Simulation summary

Within r2SCAN, the (010) surface of NiGe in C2/m (ending in NiGe over NiGe) is found to have a vertical relaxation of surface nickel (negative towards the centre of the slab) of -0.13 angstrom and a vertical relaxation of surface germanium (negative towards the centre of the slab) of 0.12 angstrom.
LaSe2S in Cmcm was studied in r2SCAN+rVV10, where its occupied S 3p band center relative to the Fermi level equals -2.54 eV.
Na2U3Po6 in C2/m was studied in r2SCAN+rVV10, where its U–Po nearest-neighbor distance equals 3.20 angstrom and its Na–Po nearest-neighbor distance equals 3.26 angstrom.
Within vdW-DF-cx, intermetallic SrMgAl4 in P6/mmm (ε_[11-20] = +1%, uniaxial) (remark: doubtful: the k-mesh, or the interpolation on it, may be too coarse) is found to have an atomic volume of 22.4 Å3/atom.
Within r2SCAN, NiPdZn2As2 (nickel palladium zinc arsenide) in P-4m2 (ε_[100] = +1.5%, uniaxial) (remark: without LO-TO splitting) is found to have a highest-frequency Γ mode without LO–TO splitting of 232 cm-1.
Ba6RhAu in P-31c was studied in r2SCAN, where its Ba–Rh nearest-neighbor distance equals 3.08 angstrom and its Ba–Au nearest-neighbor distance equals 3.31 angstrom.
Within r2SCAN+U, SrFe3(P2O7)2 in P21/c (at 600 K) is found to have a heat-carrier mean free path (median) of 11 nm, a median vg of heat-carrying phonons of 3.1 km/s and a median lifetime of the phonons responsible for heat conduction of 3.3 ps.
Within r2SCAN+rVV10, WO2F2 in Cc is found to have a W–O nearest-neighbor distance of 1.75 angstrom and a W–F nearest-neighbor distance of 1.86 angstrom.